First-principles data

* cadmium(10-10) [P6$_{3}$/mmc] on barium nickelate (10-10) [P6$_{3}$/mmc]: r²SCAN+rVV10 shortest distance across 2.30 Å, interface dipole 1.51 eV
* Mo$_{3}$Ga(100) [Pm-3n] on cadmium sulfide (11-20) [P6$_{3}$mc]: r²SCAN+rVV10 shortest distance across 2.38 Å, interface dipole -1.08 eV
* germanium dioxide (10-10) [P3$_{1}$21] on LaOS(110) [Cmce]: r²SCAN+rVV10 shortest distance across 2.22 Å
* CuAl(11-2) [C2/m] on HfPdSn(110) [F-43m]: r²SCAN+rVV10 shortest distance across 2.50 Å, interface dipole 0.13 eV